Computed values

| Crystal | Space group | System | Method | Seebeck coefficient at 600 K and a carrier concentration of 1e+18 cm⁻³ [μV K⁻¹] | Seebeck coefficient at 600 K and a carrier concentration of 1e+19 cm⁻³ [μV K⁻¹] | Seebeck coefficient at 600 K and a carrier concentration of 1e+20 cm⁻³ [μV K⁻¹] | Seebeck coefficient at 600 K and a carrier concentration of 1e+21 cm⁻³ [μV K⁻¹] |
|---|---|---|---|---|---|---|---|
| SrZnOTe | P63mc | holes | r²SCAN + SOC | 524 | 328 | 147 | 44 |